Compound, Symmetry, System, Theory, Remark, Result
LaYIn4, F-43m, -, r2SCAN, -, Fermi-level DOS projected onto La 5d orbitals (per eV per La atom) 0.82; Fermi-level DOS projected onto La 4f orbitals (per eV per La atom) 0.052; Fermi-level DOS projected onto Y 4d orbitals (per eV per Y atom) 0.73; Fermi-level DOS projected onto In 5s orbitals (per eV per In atom) 0.024; Fermi-level DOS projected onto In 5p orbitals (per eV per In atom) 0.21
La4Te7, P-42m, -, r²SCAN+rVV10, -, interband ε2 at 3 eV 9.1; interband ε2 at 5 eV 11
WRhPdPt, P4mm, -, r2SCAN, -, occupation n_5d per Pt atom 8.9; mean energy of the filled platinum 5d states measured from the Fermi level -4.00 eV
RbYIn2Cl6, R3, -, HSE06, -, calculated energy band gap 4.22 eV
β-gallia, -, "interstitial In (In_i) diffusion, triply positive", RPA+ on r²SCAN's orbitals, "In r2SCAN a form with the displaced host atom further from the guest, or the host further rearranged, lies up to 0.2 eV below the lowest compact form; this method missed its lab check", migration energy Em parallel to [0 1 0] 1.01 eV
La3YbCu2O8, P4mm, -, r²SCAN+U, -, distance to the convex hull 29 meV atom⁻¹; D_calc 7.31 g/cc
LaScAl4, Pmma, -, LDA, -, calculated energy band gap 0.00 eV
TiGaAl2, P4/mmm, -, r2SCAN, -, electronic DOS at the Fermi energy 0.56 per eV per atom
CoAuIn3, P3m1, at 3 GPa, MS2, -, DOS within ~0.2 eV of EF 0.319 states/eV per atom
amorphous AlN (atomic ratio Al:N = 50:50), -, interstitial Ag, HSE06, this method missed its lab check in oxides; a learned potential made the glass; only 3 of 6 sites gave a value; often inside a band, "1σ site-to-site variation in the vertical trap level above EV, charge state change +1 to +2 0.43 eV"
yttrium(III) oxide, R-3c, absolute temperature 300 K, r2SCAN, -, third-order force as a percentage of the second-order force for classical thermal displacements 15; percentage of the inverse lifetime of heat-carrying phonons due to four-phonon collisions 3; coherence contribution to lattice thermal conductivity in percent 2
vanadium diboride (10-11)/lithium antimonide (111) interface, -, -, r²SCAN+rVV10, -, closest atomic contact across the interface 2.14 Å; interfacial dipole 2.08 eV
AgSnO(PO4), C2/c, "Sn monovacancy, atomic chemical potentials pinned by the products of host decomposition", r²SCAN with HSE06 band edges, further charges may be stable, E_form at the VBM (q = -2) 5.70 eV; E_form at the VBM (q = -3) 8.00 eV; E_form at the VBM (q = -4) 11.53 eV
SrMgZnAl2, Imm2, -, TPSS, -, DOS within ~0.2 eV of EF 0.393 states/eV per atom
Ti8CrGa2, Immm, -, r2SCAN, -, first-neighbor distance r(Ti–Cr) 2.37 Å; first-neighbor distance r(Ti–Ga) 2.78 Å; minimum Ti–Ti interatomic distance 2.78 Å
nickel disilicide (110)/LiRhO2 (0001) contact, -, -, r²SCAN+rVV10 with HSE06 band edges, this method failed a lab check: a barrier's change between two metals on one substrate, n-type Schottky barrier height 2.27 eV; p-type Schottky barrier height 1.12 eV